Simulation summary

formula; functional; remark; optical dielectric constant; static dielectric constant
amorphous Ge-Zr-Nb-Si-O (cation ratio Ge:Zr:Nb:Si = 44:31:18:7); r²SCAN+rVV10; a learned potential made the glass; 3.61; 11.9
amorphous Hf51Sc49 oxide; r²SCAN+rVV10; a learned potential made the glass; 4.39; 20.5
amorphous Mg-doped In2O3 (18 cation % Mg); r²SCAN+rVV10; a learned potential made the glass; 4.33; 15.4
amorphous La-Hf-Bi-O (cation ratio La:Hf:Bi = 50:40:10); r²SCAN+rVV10; a learned potential made the glass; 4.39; 23.8